DFT results

Within r2SCAN+rVV10, AgSn2GeTe4 in P2/m is found to have an elastic constant (C44) of 36.8 GPa, an elastic constant (C55) of 38.6 GPa, an elastic constant (C66) of 28.3 GPa, an elastic constant (C15) of -15.6 GPa, an elastic constant (C25) of 16.8 GPa and an elastic constant (C35) of 2.1 GPa.
Within r²SCAN, Al3CaSr2 in P4/mmm, No. 123 (in the Sr2CaMg3 lattice) is found to have a density of states within about 0.2 eV of the Fermi level of 0.591 states/eV per atom, a Drude plasma energy (mean over directions) of 4.538 eV, a Drude plasma energy (in the basal plane) of 4.951 eV, a Drude plasma energy (along c) of 3.573 eV, a resistivity times mean free path, ρλ (mean over directions) of 16.49 10⁻¹⁶ Ω m² and a resistivity times mean free path, ρλ (in the basal plane) of 15.05 10⁻¹⁶ Ω m².
La2GeI2 in R-3m was studied in r2SCAN+rVV10, where its field gradient Vzz (La) equals -0.059 ×10²¹ V/m², its field gradient's asymmetry (La) equals 0.00, its quadrupole coupling size (La) equals 0.294 MHz, its highest NQR line (La) equals 0.063 MHz, its field gradient Vzz (Ge) equals 0.25 ×10²¹ V/m² and its field gradient's asymmetry (Ge) equals 0.00.
Bi8Ni5Th6 in I-4, No. 82 (temperature: 300) was studied in HSE, where its lattice thermal conductivity in its best direction at 300 K by the Boltzmann equation in HSE06 equals 3.69 W/(m K), its mean lattice thermal conductivity with one isotope of each element at 300 K by the Boltzmann equation in HSE06 equals 3.61 W/(m K), its share of the heat-carrying phonons' scattering that is by four-phonon collisions at 300 K by the Boltzmann equation in HSE06 equals 5.5 %, its free path beyond which half of the heat is carried at 300 K by the Boltzmann equation in HSE06 equals 45.6 nm, its lattice thermal conductivity along a at 300 K by the Boltzmann equation in HSE06 equals 3.69 W/(m K) and its lattice thermal conductivity along b at 300 K by the Boltzmann equation in HSE06 equals 3.69 W/(m K).
Zn3BeS4 in R3m, No. 160 (+2.4% strain along the [1-100] axis, no transverse cell relaxation) was studied in GGA-PBEsol, where its static dielectric constant equals 9.0.
BiCs4H in C2/c, No. 15 was studied in r2SCAN+rVV10, where its mean Bader basin volume (Cs) equals 43.6 Å³, its mean Bader basin volume (Bi) equals 75.7 Å³ and its mean Bader basin volume (H) equals 20.0 Å³.
Pd5B in P21/c, No. 14 was studied in r²SCAN, where its states at the Fermi level per eV per atom of its element (Pd 4d) equals 0.25 and its states at the Fermi level per eV per atom of its element (B 2p) equals 0.11.
MoOF in C2/m was studied in r2SCAN+U+rVV10, where its calculated band gap equals 2.94 eV.